Computed values

ordered Hf0.5Zr0.5O2 (space group #7), defect pair of an O vacancy and a La-for-Zr substitution, ordered arrangement of the alloy atoms | HSE06 | Eb for EF = Ev + Eg/2 (isolated defects minus complex) 1.19 eV | Eb for n-type limit, EF = Ec (isolated defects minus complex) 0.27 eV | Eb for neutral defects (isolated defects minus complex) 4.12 eV
PaTl2RbCl8 (space group #10) | r2SCAN+rVV10 | energy above the hull (EAH) 74 meV atom⁻¹ | cohesive energy 3.76 eV/atom | volumetric mass density 4.22 g/cm3 | formation enthalpy with spin-orbit coupling -1.832 eV/atom
AuFe4Zr (space group #216), under biaxial strain of -0.5% in the (001) plane | PBEsol+DMFT | max. long-lived d moment (PM state) 1.608 μB | largest instantaneous d-shell magnetic moment 2.280 μB | quasiparticle mass enhancement 1/Z 3.816
MgKCsF4 (space group #107) | HSE06 | theoretical smallest valence-to-conduction band separation at the same k-point 8.25 eV | theoretical Eg (with SOC) 7.92 eV